DFT results

We ran r²SCAN on AlB2-type ScB2 (P6/mmm, No. 191) and found that its D(E) averaged from about 0.4 eV below to about 0.4 eV above EF is 0.273 states/eV per atom, its orientationally averaged unscreened plasma frequency is 5.590 eV, its ħω_p,ab is 5.715 eV, its intraband plasma frequency ωp (E ∥ c) is 5.330 eV, its ρ × λ (directional average) is 10.52 10⁻¹⁶ Ω m² and its (ρλ)_ab is 9.918 10⁻¹⁶ Ω m². We ran r2SCAN with spin–orbit coupling on CdI2-type HfS2 (remark: The undoped crystal's own electrons and holes change the coefficient by 10 μV/K or more up to 10¹⁸ per cm³ at 900 K, and the second set's often at heavier doping and lower temperature too. Those values hang on the gap, and on giving electrons and holes the same relaxation time. r2SCAN usually makes a gap too narrow. HSE06 gives these bands a gap of 1.84 eV) and found that its intrinsic Seebeck coefficient along the a axis at 600 K is -811 μV/K, its intrinsic Seebeck coefficient along the a axis at 900 K is -502 μV/K, its undoped c-axis Seebeck coefficient at 600 K is 1019 μV/K and its undoped c-axis Seebeck coefficient at 900 K is 738 μV/K. When Ca2MgAsN (P21/m, No. 11) is calculated with r²SCAN, the net spin moment is 0.00 μB/atom. We ran r2SCAN+rVV10 on Cs3Y2Br9 (R-3c, No. 167) and found that its dE_g/dP is -106 meV/GPa, its calculated slope of Eg versus the natural logarithm of volume is 1.72 eV, its calculated rate of change of the minimum vertical gap with the natural logarithm of volume is 1.72 eV and its bulk modulus (K) is 16.1 GPa.